compound, symmetry, system, theory, result
antiperovskite Co3InN, -, -, PBEsol+DMFT, largest persistent d-electron local moment in the paramagnet 0.508 μB; maximum instantaneous local moment of a d shell 1.481 μB; QP mass enhancement 2.041
MnPtAl, P63/mmc, -, PBEsol+DMFT, largest persistent d-electron local moment in the paramagnet 3.634 μB; maximum instantaneous local moment of a d shell 3.768 μB
Hf8Ni4As3P, Cm, under biaxial strain of +0.75% in the (001) plane, PBEsol+DMFT, largest persistent d-electron local moment in the paramagnet 0.060 μB; maximum instantaneous local moment of a d shell 1.052 μB; QP mass enhancement 1.081
hexagonal CrSi2, -, "Si-site Mn, 1 out of 18", PBEsol+DMFT, largest persistent d-electron local moment in the paramagnet 3.555 μB; maximum instantaneous local moment of a d shell 3.763 μB
lanthanum iron oxide (LaFeO3), P4/mbm, -, PBEsol+DMFT, largest persistent d-electron local moment in the paramagnet 4.611 μB; maximum instantaneous local moment of a d shell 4.647 μB
K2FeSe2O6, R-3m, -, PBEsol+DMFT, largest persistent d-electron local moment in the paramagnet 3.858 μB; maximum instantaneous local moment of a d shell 3.879 μB
RuRh3Co2, P3m1, -, PBEsol+DMFT, largest persistent d-electron local moment in the paramagnet 1.030 μB; maximum instantaneous local moment of a d shell 1.741 μB; QP mass enhancement 1.927
hexagonal FeGe, P6/mmm, +1.6% uniaxial strain along [11-20], PBEsol+DMFT, largest persistent d-electron local moment in the paramagnet 1.196 μB; maximum instantaneous local moment of a d shell 1.986 μB; QP mass enhancement 2.662
MnRuCoGa intermetallic, R3m, with the lattice vectors of MnRuIrGa, PBEsol+DMFT, largest persistent d-electron local moment in the paramagnet 3.279 μB; maximum instantaneous local moment of a d shell 3.508 μB
iron silicide (FeSi2), P4/mmm, +1% [001] uniaxial strain, PBEsol+DMFT, largest persistent d-electron local moment in the paramagnet 0.191 μB; maximum instantaneous local moment of a d shell 1.574 μB; QP mass enhancement 1.337
A15 Cr3Ge, -, -, PBEsol+DMFT, largest persistent d-electron local moment in the paramagnet 0.186 μB; maximum instantaneous local moment of a d shell 1.956 μB; QP mass enhancement 1.278
CdCoC2O6, R-3, -, PBEsol+DMFT, largest persistent d-electron local moment in the paramagnet 2.871 μB; maximum instantaneous local moment of a d shell 2.893 μB
NbSeS, R3m, superlattice with a 1 + 1 repeat, PBEsol+DMFT, largest persistent d-electron local moment in the paramagnet 0.263 μB; maximum instantaneous local moment of a d shell 1.702 μB; QP mass enhancement 1.185
manganese iridium cobalt silicide (Mn4IrCoSi2), P-4m2, -, PBEsol+DMFT, largest persistent d-electron local moment in the paramagnet 2.764 μB; maximum instantaneous local moment of a d shell 3.087 μB
iron gallium germanide (FeGaGe), P4/nmm, -, PBEsol+DMFT, largest persistent d-electron local moment in the paramagnet 0.289 μB; maximum instantaneous local moment of a d shell 1.700 μB; QP mass enhancement 1.381
NbGeO4, Cmmm, under biaxial strain of -1% in the (001) plane, PBEsol+DMFT, largest persistent d-electron local moment in the paramagnet 0.155 μB; maximum instantaneous local moment of a d shell 1.433 μB; QP mass enhancement 1.163